Computed values

Eliashberg theory (on r2SCAN's linear response, with PBEsol's spin-orbit correction) predicts that orthorhombic Hf2Al3 [Fdd2, No. 43] has a Sommerfeld coefficient γ (r2SCAN, SOC-corrected where applicable) of 7.25 mJ/(mol K²), an anisotropic Migdal–Eliashberg critical temperature T_c (r²SCAN, SOC-corrected where applicable) of 0.0 K, an electron-phonon coupling constant λ of 0.33, a superconducting transition temperature from isotropic Eliashberg theory of 0.0 K, a product λ⟨ω²⟩ of EPC constant and mean square phonon frequency in r2SCAN, with any SOC correction of 168 meV² and a r2SCAN logarithmically averaged phonon energy ħω_log, with the spin-orbit coupling correction if any of 15.8 meV.